DFT results

* Ti<sub>2</sub>AlSn<sub>3</sub> (Amm2, #38): r²SCAN density of states at the Fermi energy 0.38 per eV per atom
* SrCa2LaS4 (P2/m): r²SCAN density of states at the Fermi energy 0.26 per eV per atom